ZnTe (zinc telluride), phosphorus substituting for tellurium complexed with a zinc vacancy
functional: HSE
remark: the host may rearrange around P_Te–v_Zn(+1); P_Te–v_Zn can rearrange into a lower defect
transition level above valence band (+1/-1): 0.45 eV
transition level below conduction band (+1/-1): 1.79 eV